Calculated properties

V(110) on baddeleyite-structured HfO₂(001) | r²SCAN+rVV10 | interfacial separation: 1.30 Å
Cr(110) on ZnWO₄(010) | r²SCAN+rVV10 | interfacial separation: 1.27 Å